formula  symmetry  theory  theoretical band gap [eV]
Ru4H3BC12O12  No. 8  DFT-HSE06  3.56